Computed values

| formula | space group | method | result |
|---|---|---|---|
| SnSi13 | R3m | DFT (r2SCAN) | unit cell volume (hexagonal axes) 885.0 Å³; number of atoms in the cell 42 |
| vanadium iron zinc germanide V₂Fe₄ZnGe | P4/mmm | DFT (r2SCAN) | unit cell volume 96.16 Å³; number of atoms in the cell 8 |
| neodymium nickel germanide NdNiGe₃ | Cmmm | r²SCAN+rVV10 | volume of the conventional unit cell (20 atoms) 369.4 Å³ |
| Hg3HfTi2N6 | C2/m | DFT (PBEsol) | unit-cell volume 322.5 Å³; number of atoms in the cell 24 |
| YScGaN3 | I4mm | MACE-MPA-0 (machine-learned potential) | conventional cell volume 153.2 Å³; number of formula units Z 2 |
| intermetallic PtAg | Pmmn | mBEEF | unit-cell volume (4 atoms) 63.34 Å³ |
| Te₄AsP₃Se₂ | Cm | rVV10 | cell volume 537.5 Å³; number of atoms in the cell 20 |
| CaAlGaB₂O₇ | R3c | MACE-MPA-0 (machine-learned potential) | volume of the unit cell (hexagonal axes) 993.6 Å³; number of atoms in the cell 72 |
| Sc₂CH₂ | P3̄m1 | PET-OMat-S (machine-learned potential) | conventional cell volume 54.12 Å³; number of atoms in the cell 5; volume per atom 10.82 Å³ |
| AlGa₄N₃As₂ | P1 | DFT (r2SCAN) | cell volume V 150.0 Å³; number of formula units Z 1 |
| SiGe | P-4m2 | GFN1-xTB (tight binding) | unit cell volume (8 atoms) 184.9 Å³ |
| rock-salt PbTe | Fm-3m | DFT (PBEsol) | unit cell volume 267.6 Å³; number of formula units Z 4 |
| bismuth(III) fluoride | Cmcm | PET-MAD-S 1.6 (machine-learned potential) | conventional cell volume 216.2 Å³; number of formula units Z 4 |
| Zr8AgAuIn2 | C2/m | HISS+SOC | volume of the unit cell (24 atoms) 523.3 Å³ |
| antiperovskite Co₃SnC | - | DFT (r2SCAN) | cell volume V (Z = 1) 55.95 Å³ |
| intermetallic Ba₂SrCu₆Al₃ | C2/m | r²SCAN+D3(BJ)-ATM | volume of the conventional unit cell 527.8 Å³; number of formula units Z 2 |